Within r²SCAN, ordered Ga₀.₈Al₀.₂Sb₀.₂As₀.₈ (space group Cm, #8) is found to have a cell volume V of 478.2 Å³, a number of atoms in the cell of 20 and a volume per atom of 23.91 Å³.
Within SevenNet-l3i5 (machine-learned potential), AgFeMn₂O₆ (space group R3, #146) is found to have a cell volume V (hexagonal axes) of 328.0 Å³ and a number of formula units Z of 3.